DFT results

Q: What does DFT-r2SCAN give for trigonal CuAgGeF$_{6}$ [P$\bar{3}$1c]?
A: The interband onset is 6.51 eV, the sunlight absorbed by an opaque piece is 95 %, the daylight through a 10 nm film is 97 %, the width of hyperbolic range is 0.00 eV and the mean interband ε2 from 800 to 2500 nm is 0.41.

Q: What does r2SCAN+rVV10 give for tetragonal PbSe$_{2}$ [I4/mcm]?
A: The interband onset is 0.45 eV, the sunlight absorbed by an opaque piece is 61 %, the daylight through a 10 nm film is 36 %, the width of hyperbolic range is 0.00 eV and the mean interband ε2 from 800 to 2500 nm is 5.0.